| formula | space group | case | functional | εs (AMSET input) | ħω_po [meV] |
|---|---|---|---|---|---|
| Rb2GaAlSn4 | P21 | temperature: 900, bands: hse06, carriers: holes, doping: 19 | phonons at Γ and the response to a field (r²SCAN) | 21.7 | 6 |